Computed values

We ran r2SCAN+rVV10 on a-(Ta2O5)0.77(La2O3)0.12(Al2O3)0.11 (remark: a learned potential made the glass) and found that its constant-volume specific heat (harmonic approximation, 500 K) is 0.367 J g⁻¹ K⁻¹ and its constant-volume specific heat (harmonic approximation, 600 K) is 0.380 J g⁻¹ K⁻¹.
When FeRh3Ga2 (space group P4/mmm) is calculated with r2SCAN, the Ga 4p orbital occupancy per atom is 2.1 and the E_F-referenced center of mass of the occupied Ga 4p partial DOS is -4.77 eV.